monoclinic Cl₃I₄TeV₃ (Cm) | r²SCAN+U+rVV10 | distance to the convex hull: 160 meV per atom | theoretical density: 4.60 g cm⁻³ | heat of formation with spin-orbit effects included: -0.830 eV per atom
cubic bismuth aluminum oxide Bi₃Al₅O₁₂ (Ia3̄d) | r2SCAN | highest longitudinal-optic (LO) polar mode frequency: 800 cm⁻¹
orthorhombic Hg₃STe₂ (Imm2) | PBEsol | minimum optical phonon frequency ω_min at the Γ point (imaginary modes negative): 20.04 cm⁻¹
monoclinic PtIn intermetallic (C2/m) | r2SCAN | mean force-constant self-term for Pt: 118 N/m | mean force-constant self-term for In: 122 N/m
monoclinic sodium silver cerium bromide Na₂AgCeBr₆ (C2) | r²SCAN+U | main component V_zz of the EFG tensor at Ag: -2.70 ×10²¹ V/m² | asymmetry parameter of the electric field gradient at Ag: 0.13
rhombohedral C₂N₂TaTi₃ (R3̄m) | r2SCAN | L* value: 64 | CIELAB a* (+ red, − green): 9 | CIELAB b*: 6 | chroma C*: 11
hexagonal Au₃K₂O₈Si₄ (P6/mmm), (0001) surface plane | r2SCAN (remark: on the K side of (0001), next to Au) | E_FS(H₂ dissociation, adjacent fragments, r²SCAN): 0.52 eV
orthorhombic Au₂KPSe₄ (I222) | MGGAC | theoretical minimum direct energy gap: 1.345 eV